First-principles data

Crystal	Space group	Method	Result
orthorhombic Sr3Zn4Ge4	Immm	r²SCAN	modulus of rigidity 41.7 GPa; Young's modulus of elasticity 101 GPa; Poisson's ratio ν 0.21; crystallographic density Dx 5.50 g/cc; bulk modulus 55.6 GPa; universal anisotropic index 0.24
tetragonal K2ThBr2Cl4	I4/mmm	r2SCAN+rVV10	⟨V_Bader⟩(K) 25.1 Å^3; ⟨V_Bader⟩(Th) 19.8 Å^3; ⟨V_Bader⟩(Br) 40.9 Å^3; ⟨V_Bader⟩(Cl) 35.1 Å^3
Zn4TeSe3	P-43m	r2SCAN+rVV10	V/N 23.8 Å^3/atom
triclinic C26H20MnN10O4S2	P-1	r2SCAN+rVV10	2p-projected electron count per N site in the occupied bands 3.4; occupied N 2p band centre relative to the VBM -5.08 eV; 1s-projected electron count per H site in the occupied bands 0.6; occupied H 1s band centre relative to the VBM -7.45 eV; 3p-projected electron count per S site in the occupied bands 4.3; occupied S 3p band centre relative to the VBM -2.74 eV